r2SCAN gives Eu2Ir2AsP (Pmc21, orthorhombic) a magnetic moment of 13.37 μB/formula unit.

PBEsol predicts that Ti2CrN (P63/mmc) (remark: another spin order may be lower) has a total spin moment per formula unit of 1.59 μB.

PBEsol predicts that CoIn2 (Fm-3m, cubic) has a total magnetic moment of 0.00 μB per formula unit.

PBE predicts that CoPt2Ni (Pmmm, orthorhombic) has a net moment of 3.33 μB/formula unit.

r2SCAN predicts that iron tetraphosphide (FeP4) (P21/c, monoclinic) has a net moment per formula unit of 0.00 μB.

revTPSS predicts that ZrTa2C3 (Immm, orthorhombic) has a magnetic moment of 0.00 μB/formula unit.

PBE predicts that CrHI (P63/mmc, hexagonal) (remark: another spin order may be lower) has a net magnetic moment of 4.00 μB per formula unit.

r2SCAN gives Cu3NiO6 (Cmmm, orthorhombic) (remark: the magnetic order is undecided) a net magnetic moment of 2.16 μB/formula unit.

rev-vdW-DF2 gives CrVN2Cl2 (P-6m2, hexagonal) (remark: not the ground state) a magnetic moment of 4.49 μB/formula unit.

HSE06 gives WFeCoSi (F-43m, cubic) (remark: another spin order may be lower) a total magnetic moment per formula unit of 2.91 μB.

r2SCAN predicts that BaB2C4 (P-6) has a net moment of 0.00 μB/formula unit.

PBEsol predicts that Ho3Y (P63/mmc, hexagonal) (remark: 4f moments left out) has a net magnetic moment of 0.00 μB per formula unit.

r²SCAN+SOC gives GdMoO4 (I41/amd) (remark: other calculations of this phase find no net moment) a magnetic moment per formula unit of 7.97 μB.

LDA predicts that TiVO4 (I-4m2) has a total spin moment of 0.89 μB/formula unit.

r²SCAN+U gives MnFeF5 (Immm) a total magnetic moment per formula unit of 0.00 μB.

r2SCAN gives HfTiN2 (Pmmn, orthorhombic) a magnetic moment of 0.00 μB per formula unit.